Simulation summary

compound & symmetry & method & result \\
\hline
Y2IrCu3 & R-3m & PBEsol & unit cell volume (hexagonal axes) 295.1 Å³; number of atoms in the cell 18; volume per atom 16.40 Å³ \\
FeAlPb & I4mm & MS1 & volume of the conventional unit cell (6 atoms) 109.9 Å³ \\
NiZnTi2O6 & R3 & SevenNet-0 (machine-learned potential) & volume of the unit cell (hexagonal axes, 30 atoms) 315.6 Å³ \\
Ta4Nb2Mo & Cmmm & PET-OMat-S (machine-learned potential) & conventional cell volume 257.4 Å³; number of formula units Z 2 \\
PtLi2H2 & I4/mmm & PBE & volume of the conventional unit cell (10 atoms) 100.2 Å³ \\
Ag3PSe4 & Pmn21 & r²SCAN & unit cell volume 389.6 Å³; number of atoms in the cell 16 \\
Sc2ZrAs2S2 & Pmmm & PBEsol & cell volume 144.4 Å³; number of atoms in the cell 7 \\
Sr2Pb2O3S & Fmm2 & rev-vdW-DF2 & volume of the conventional unit cell 677.4 Å³; number of atoms in the cell 32; volume per atom 21.17 Å³ \\